Calculations on CoNi₆Pb (P4/nmm) with DFT-r2SCAN yield a unit cell volume (Z = 2) of 210.9 Å³ and a volume per atom of 13.18 Å³.
With PBE+U, we obtain for Mg₂CrPO₆ (Cmcm) a unit cell volume of 503.2 Å³ and a number of formula units Z of 4.
With DFT-HSE06, we obtain for TaSiSe2 (P63/mmc) a unit cell volume of 167.5 Å³ and a number of formula units Z of 2.
With DFT-r2SCAN, we obtain for CuB₆Se₂ (C2/c) a unit cell volume of 902.2 Å³ and a number of atoms in the cell of 72.
With DFT-PBEsol, we obtain for ordered Sr₁.₅Ca₀.₅PtCuAl₄ (Cm) a unit cell volume of 665.0 Å³ and a number of atoms in the cell of 32.
Calculations on Ca3ZnMnO6 (R-3c) with r2SCAN+U yield a unit cell volume (hexagonal axes) of 762.3 Å³ and a number of formula units Z of 6.
Calculations on BaPbO₂ (C2/c) with DFT-r2SCAN yield a unit cell volume of 320.3 Å³, a number of formula units Z of 4 and a volume per atom of 20.02 Å³.
With r2SCAN+D4, we obtain for Ga7P6Sb (R3m) a unit cell volume (hexagonal axes, 42 atoms) of 886.7 Å³.
With DFT-PBEsol, we obtain for YGaSiGe (P4/mmm) a unit cell volume of 147.1 Å³ and a number of formula units Z of 2.
Calculations on CaMgScWO₆ (Cm) with SevenNet-l3i5 (machine-learned potential) yield a unit cell volume (20 atoms) of 241.4 Å³.
Calculations on CoPtAgAl (F4̄3m) with DFT-PBEsol yield a unit cell volume of 223.0 Å³ and a number of formula units Z of 4.
With DFT-PBE, we obtain for CaSi₂ (calcium disilicide) (P4₁32) a unit cell volume of 259.3 Å³, a number of atoms in the cell of 12 and a volume per atom of 21.61 Å³.
Calculations on CSi₅ (C2/m) with MACE-MPA-0 (machine-learned potential) (remark: doubtful: it relaxed to a cell whose proportions differ from the given one's by over 8%) yield a unit cell volume (Z = 4) of 395.8 Å³.
Calculations on MgCu4In (F-43m) with r2SCAN+SOC yield a unit cell volume of 340.5 Å³, a number of formula units Z of 4 and a volume per atom of 14.19 Å³.
Calculations on Mn₃N (P6̄m2) with DFT-PBEsol yield a unit cell volume (Z = 1) of 35.76 Å³.
With rev-vdW-DF2, we obtain for PdTe2 (Pa-3) a unit cell volume of 304.9 Å³ and a number of atoms in the cell of 12.
With PET-OMat-S (machine-learned potential), we obtain for VPdNi₄ (F4̄3m) a unit cell volume of 286.0 Å³, a number of formula units Z of 4 and a volume per atom of 11.92 Å³.
With DFT-r2SCAN, we obtain for Fe₆CoAu₂ (Immm) a unit cell volume (Z = 2) of 238.1 Å³.
Calculations on InAl₂N₃ (P3̄m1) with PBE+D2 yield a unit cell volume (12 atoms) of 142.5 Å³.
Calculations on Sr₃TeO₆ (strontium orthotellurate) (P2₁/c) with DFT-PBE yield a unit cell volume (20 atoms) of 306.4 Å³.
With DFT-r2SCAN, we obtain for Zr₂CCl₂ (P3̄m1) a unit cell volume of 95.00 Å³ and a number of atoms in the cell of 5.
With SCAN+rVV10, we obtain for YMnNiP₂ (I4̄m2) a unit cell volume (10 atoms) of 138.0 Å³ and a volume per atom of 13.80 Å³.
With DFT-HSE06, we obtain for RbK3TiS4 (R3m) a unit cell volume (hexagonal axes, Z = 3) of 1090 Å³.
Calculations on Hf₂Ti₃As₂ (C2/m) with DFT-r2SCAN yield a unit cell volume (Z = 2) of 247.1 Å³.